Simulation summary

We ran r2SCAN on ordered In<sub>0.5</sub>Ga<sub>0.25</sub>Al<sub>0.25</sub>Sb (space group Cm) and found that its volume is 32.1 Å³ per atom. When Bi<sub>5</sub>Sb<sub>2</sub>O<sub>12</sub> (space group C2/m) is calculated with r2SCAN, the volume is 15.6 Å³ per atom. We ran r2SCAN on Pt<sub>3</sub>Ir<sub>3</sub>Zr<sub>10</sub> (space group P-62m) and found that its interband ε2 (0.5 eV) is 70, its interband ε2 (0.75 eV) is 41, its interband ε2 (1 eV) is 34, its interband ε2 (1.25 eV) is 32, its interband ε2 (1.5 eV) is 30 and its interband ε2 (2 eV) is 25. We ran r2SCAN+rVV10 on ordered Mg<sub>0.75</sub>Cd<sub>0.25</sub>Te (space group P-4m2) and found that its energy above hull is 2 meV/atom, its cohesive energy is 3.00 eV/atom, its density is 4.29 g/cm³ and its formation energy with spin-orbit coupling is -0.890 eV/atom.